DFT results

Within r²SCAN+rVV10 with HSE06 band edges, a nitrogen atom occupying a sulfur lattice site in S4SrY2 in Cmcm (Wyckoff site 8f, x = 0, y = 0.27, z = 0.61) (remark: further charges may be stable) is found to have an emission width at 300 K (electron capture at charge 0) of 0.44 eV.

Fe vacancy in FeSi4P4 in P1 was studied in r²SCAN with HSE06 band edges, where its emission width at 300 K (hole capture at charge -1) equals 0.23 eV.

Ga on Be's site in wurtzite BeTe in P63mc was studied in r²SCAN with HSE06 band edges, where its emission width at 300 K (hole capture at charge 0) equals 0.27 eV.

Within r²SCAN with HSE06 band edges, Tm on Cd's site in CdZnGe2P4 in I-4 is found to have an emission width at 300 K (hole capture at charge 0) of 0.20 eV.

A scandium atom occupying a hafnium lattice site in Ag2F6Hf in P-62m was studied in r²SCAN with HSE06 band edges (remark: further charges may be stable), where its emission width at 300 K (electron capture at charge 0) equals 0.73 eV.

An indium antisite on the barium site in BaIn2O4 in P2_1/m was studied in r²SCAN with HSE06 band edges (remark: further charges may be stable), where its emission width at 300 K (hole capture at charge -1) equals 0.60 eV.

Within DD-RSH-CAM, Mg on In's site in InAl3P4 in P-43m is found to have an emission width at 300 K (electron capture at charge 0) of 0.35 eV.

A europium atom occupying a lithium lattice site in Li4NbO12Ta3 in R3 (3a (0, 0, 0)) was studied in r²SCAN with HSE06 band edges (remark: further charges may be stable), where its emission width at 300 K (hole capture at charge +1) equals 0.53 eV.

A phosphorus atom occupying a hafnium lattice site in monoclinic HfO2 in P2_1/c was studied in r²SCAN with HSE06 band edges, where its emission width at 300 K (electron capture at charge 0) equals 0.85 eV.

Interstitial oxygen in CaO4Sr3 in Cmmm was studied in r²SCAN with HSE06 band edges, where its emission width at 300 K (hole capture at charge -2) equals 0.64 eV.

A tin vacancy defect in GeMg2N4Sn in Pmn2_1 was studied in r²SCAN with HSE06 band edges (remark: further charges may be stable), where its emission width at 300 K (hole capture at charge +1) equals 0.56 eV.

Within r²SCAN with HSE06 band edges, Sb on Ge's site in Li2CaGeO4 in I-42m is found to have an emission width at 300 K (hole capture at charge -1) of 0.81 eV.

Within r²SCAN with HSE06 band edges, interstitial H in Sc2Mo3O12 in Pbcn is found to have an emission width at 300 K (hole capture at charge 0) of 0.80 eV.

An antimony vacancy defect in GaMg2N4Sb in Pmn2_1 was studied in r²SCAN with HSE06 band edges, where its emission width at 300 K (electron capture at charge +3) equals 0.47 eV.

A chromium atom occupying a strontium lattice site in NaCl-type SSr was studied in r²SCAN+rVV10 with HSE06 band edges, where its emission width at 300 K (electron capture at charge +1) equals 0.54 eV.

A magnesium atom occupying a sodium lattice site in B21CsNa8O36 in I-4 (8g site at (0.1, 0.39, 0.95)) was studied in r²SCAN with HSE06 band edges (remark: further charges may be stable), where its emission width at 300 K (hole capture at charge 0) equals 1.24 eV.